Simulation summary

| formula | theory | remark | result |
|---|---|---|---|
| orthorhombic NiSb2(101) on tetragonal SnF4(001) | r²SCAN+rVV10 | this method failed a lab check: work of separation | work per unit area to separate the interface into two free surfaces 0.276 J/m² |
| P63/mmc NiSb(10-10) on C2/m Hf2Te(001) | r²SCAN+rVV10 | - | work per unit area to separate the interface into two free surfaces 1.16 J/m²; d_min (film–substrate) 2.86 Å; contact potential across the interface 1.24 eV |
| cubic GeTe(100) on hexagonal MoSe2(0001) | r²SCAN+rVV10 | - | work per unit area to separate the interface into two free surfaces 0.384 J/m²; d_min (film–substrate) 3.69 Å; interface dipole -0.178 eV |
| orthorhombic TaB(111) on rhombohedral PtCoO2(0001) | r²SCAN+rVV10 | - | work per unit area to separate the interface into two free surfaces 6.32 J/m²; d_min (film–substrate) 2.05 Å; contact potential across the interface -0.84 eV |
| monoclinic MoO2(010) on TiO2(101) [P4_2/mnm], coincidence cell 2 | r²SCAN+rVV10 | this method failed a lab check: work of separation | work per unit area to separate the interface into two free surfaces 2.51 J/m² |
| rhombohedral IrF3(10-11) on cubic SrTe(100) | r²SCAN+rVV10 | - | work per unit area to separate the interface into two free surfaces 1.51 J/m²; d_min (film–substrate) 2.41 Å; interface dipole 2.37 eV |
| cubic CdSe(110) on cubic GaSb(110) | r²SCAN+rVV10 | - | reversible work per unit area to separate the interface into two free surfaces 1.11 J/m²; closest approach of atoms across the junction 2.49 Å; interface dipole 0.19 eV |
| trigonal HfSe2(0001) on tetragonal MgGeP2(110) | r²SCAN+rVV10 | - | work per unit area to separate the interface into two free surfaces 0.23 J/m²; d_min (film–substrate) 3.18 Å; interface dipole -0.05 eV |
| trigonal SiO2(10-10) on tetragonal MgSb2O6(101) | r²SCAN+rVV10 | - | work per unit area to separate the interface into two free surfaces 3.30 J/m²; d_min (film–substrate) 1.63 Å; interface dipole 2.66 eV |
| tetragonal ZnIn2Se4(100) on tetragonal Cu2ZnSiTe4(001) | r²SCAN+rVV10 | - | work per unit area to separate the interface into two free surfaces 0.382 J/m²; d_min (film–substrate) 2.42 Å; interface dipole 0.142 eV |
| rhombohedral ZnSnF6(01-12) on tetragonal AgGaTe2(101) | r²SCAN+rVV10 | - | work per unit area to separate the interface into two free surfaces 0.40 J/m²; d_min (film–substrate) 2.03 Å; interface dipole 1.12 eV |
| C2/c LuNbO4(110) on P21/c Ag2SiS3(001) | r²SCAN+rVV10 | - | work per unit area to separate the interface into two free surfaces 0.78 J/m²; d_min (film–substrate) 2.32 Å; interface dipole -1.13 eV |
| rhombohedral CdCN2(01-12) on cubic BaF2(110) | r²SCAN+rVV10 | - | work per unit area to separate the interface into two free surfaces 0.42 J/m²; d_min (film–substrate) 2.25 Å; interface dipole 1.06 eV |
| Rh(001) on Si-ended W5Si3(110) (W5Si3 structure) | r²SCAN+rVV10 | this method failed its lab check | reversible work per unit area to separate the interface into two free surfaces 4.89 J/m²; W_ad (capped at 2γ_metal) 4.89 J/m²; contact angle 54 degrees |
| I4/mcm CuAl2(101) on Pnma NiSi(111) | r²SCAN+rVV10 | - | work per unit area to separate the interface into two free surfaces 3.11 J/m²; d_min (film–substrate) 2.27 Å; contact potential across the interface 0.22 eV |
| CuTe bilayer | r²SCAN+rVV10 | this method failed a lab check: work of separation | energy per unit area required to separate the layers 0.336 J/m² |